Calculations on Ga3Zn2Sr2 in C2/m, monoclinic with r2SCAN yield a reflectance (450 nm) of 51 %, a reflectance (550 nm) of 52 %, a reflectance (633 nm) of 54 % and a reflectance (650 nm) of 54 %. Calculations on LiNaH4O2BrI in Pm, monoclinic with HSE06 yield a volume of 16.1 Å³/atom. Calculations on MoV2Se6 in P6_3/mmc, hexagonal with vdW-DF-cx (remark: the magnetic order is undecided) yield a net magnetic moment of 0.11 μB/atom. With HISS, we obtain for C10H8N6 in P21 (at 1 GPa) a computed band gap of 5.18 eV. Calculations on AlBiAsO6 in P-31c, trigonal with r2SCAN yield a colour CIELAB (L*) of 50, a colour CIELAB (a*) of -8, a colour CIELAB (b*) of -9 and a colour CIELAB (C*) of 12. With r2SCAN, we obtain for Au2Ag9Ba3 in Immm, orthorhombic an interband ε2 (3 eV) of 4.6 and an interband ε2 (5 eV) of 4.5. With r2SCAN, we obtain for Ga2AlSn6N3 in C2/m, monoclinic a mean distance from the Sn site to its 3 nearest neighbours of 2.391 Å. Calculations on cubic FeNi3(110) deposited on rhombohedral Bi(01-12) with r2SCAN+rVV10 yield a work of separation of 2.37 J/m², a shortest distance across of 2.60 Å and a contact potential of 0.598 eV. Calculations on SnAu2BaS4 in I222, orthorhombic with r2SCAN + SOC (remark: The undoped crystal's own electrons and holes change the coefficient by 10 μV/K or more up to 10¹⁸ per cm³ at 900 K, and the second set's often at heavier doping and lower temperature too. Those values hang on the gap, and on giving electrons and holes the same relaxation time. r2SCAN usually makes a gap too narrow. HSE06 gives these bands a gap of 1.46 eV) yield a undoped Seebeck coefficient (a, 600 K) of -616 μV/K, a undoped Seebeck coefficient (a, 900 K) of -383 μV/K, a undoped Seebeck coefficient (b, 600 K) of 175 μV/K, a undoped Seebeck coefficient (b, 900 K) of 200 μV/K, a undoped Seebeck coefficient (c, 600 K) of -55 μV/K and a undoped Seebeck coefficient (c, 900 K) of 10 μV/K. With r2SCAN, we obtain for Sr6Zn5Ga in Cmmm a states at the Fermi level per eV per atom of its element (Sr 4d) of 0.69, a states at the Fermi level per eV per atom of its element (Zn 3d) of 0.005, a states at the Fermi level per eV per atom of its element (Ga 4s) of 0.040 and a states at the Fermi level per eV per atom of its element (Ga 4p) of 1.15. With PBEsol+D3(BJ), we obtain for Cd2OS in P3m1, trigonal (pressurized to 2 GPa) (remark: without LO-TO splitting) a highest zone-center phonon frequency of 440 cm-1. With r2SCAN, we obtain for AlZn2Pt2PdTi3 in Amm2, orthorhombic a net magnetic moment of 0.05 μB/atom.